Simulation summary

r²SCAN+rVV10 predicts that the ZrTe$_{2}$/single-layer ZrSe$_{3}$ junction has an energy per unit area to separate the interface into unrelaxed slabs of 0.261 J m⁻², a vertical separation d$_{z}$ at the interface of 3.57 angstrom, a WF of the contact of 5.02 eV and a sheet-induced vacuum level shift of -0.0348 eV.
r²SCAN+rVV10 predicts that monolayer TiS3 on Ni(110) (remark: the sheet didn't stay whole) has an energy per unit area to separate the interface into unrelaxed slabs of 2.796 J m⁻², a vertical separation d$_{z}$ at the interface of 1.776 angstrom, a WF of the contact of 4.326 eV and a sheet-induced vacuum level shift of 0.707 eV.
r²SCAN+rVV10 gives the MoSi$_{2}$(110)/single-layer GeS junction (remark: the sheet didn't stay whole) an energy per unit area to separate the interface into unrelaxed slabs of 1.403 J m⁻², a vertical separation d$_{z}$ at the interface of 2.491 angstrom, a WF of the contact of 4.147 eV and a sheet-induced vacuum level shift of 0.101 eV.
r²SCAN+rVV10 gives the Ni(100)/single-layer GaTe junction an energy per unit area to separate the interface into unrelaxed slabs of 1.39 J m⁻², a vertical separation d$_{z}$ at the interface of 2.24 angstrom, a WF of the contact of 5.07 eV and a sheet-induced vacuum level shift of -0.783 eV.